Simulation summary

Ag4ZrS4 (I-42m); r²SCAN; position of the strongest infrared absorption band: 374 1/cm; maximum IR mode intensity: 817 km/mol; infrared intensity sum: 1504 km/mol; highest polar longitudinal optical phonon frequency: 394 1/cm